Simulation summary

1. SnZrSe2Te2 (space group Cm): rev-vdW-DF2 conventional cell volume 353.3 Å³, number of formula units Z 2
2. MgIrAs (space group P4/nmm): r2SCAN unit-cell volume 102.3 Å³, number of formula units Z 2, volume per atom 17.05 Å³
3. NbZr₂TiN₄ (space group P4/mmm): PBEsol cell volume V (Z = 1) 87.31 Å³
4. chalcopyrite-type zinc tin diphosphide: PBE unit cell volume 379.3 Å³, number of formula units Z 4, volume per atom 23.71 Å³
5. ScRhB (space group Pmma): r2SCAN volume of the conventional unit cell 231.8 Å³, number of formula units Z 6
6. Ag₃In(IO₃)₆ (space group P-1): r2SCAN conventional cell volume 877.0 Å³, number of formula units Z 2, volume per atom 15.66 Å³
7. LaNb₂O₆ (space group Pnma): r2SCAN unit cell volume (36 atoms) 473.8 Å³
8. PbRu2O6 (space group P-31m): PBEsol unit cell volume (Z = 1) 118.7 Å³
9. CoNi₄ (space group Immm): PET-OMat-S (machine-learned potential) unit cell volume 107.7 Å³, number of atoms in the cell 10
10. Ti2Sn (space group P63/mmc): PBEsol volume of the unit cell (Z = 2) 106.1 Å³
11. VWO₅ (space group I4mm): PBE conventional cell volume (14 atoms) 234.3 Å³
12. HgZn₄S₄Se (space group R3m): r2SCAN unit cell volume (hexagonal axes) 638.7 Å³, number of formula units Z 3, volume per atom 21.29 Å³
13. chromic arsenate (space group P-42₁m): r²SCAN+U unit cell volume (Z = 2) 114.5 Å³
14. BiInSn₆Te₈ (space group P4₂/mmc): r2SCAN cell volume 1036 Å³, number of formula units Z 2
15. TiRh6B3 (space group P63mc): r2SCAN unit cell volume (20 atoms) 235.8 Å³
16. Cs2KRbSe2 (space group P-4m2): MACE-MPA-0 (machine-learned potential) conventional cell volume 283.8 Å³, number of formula units Z 1, volume per atom 47.30 Å³
17. Li2O (space group Fm-3m): PBEsol cell volume 96.21 Å³, number of atoms in the cell 12
18. KMnCrTe₂ (space group P4₂/mmc): r²SCAN+rVV10 unit cell volume (Z = 2) 280.7 Å³
19. Ba3La (space group P-6m2): r2SCAN unit cell volume (Z = 1) 228.8 Å³
20. LaCrS₃ (space group Pnma): r2SCAN unit cell volume 396.6 Å³, number of atoms in the cell 20
21. Mg₅RhIn₂ (space group I4/mmm): r2SCAN unit-cell volume (16 atoms) 318.4 Å³, volume per atom 19.90 Å³
22. TiNiAl6 (space group C2/m): PBEsol volume of the unit cell 237.4 Å³, number of atoms in the cell 16, volume per atom 14.84 Å³
23. YNi₂P₂ (space group P4/nmm): PBEsol unit cell volume (Z = 2) 138.8 Å³
24. SnSi2C3 (space group P3m1): r²SCAN+D3(BJ) unit cell volume 72.58 Å³, number of atoms in the cell 6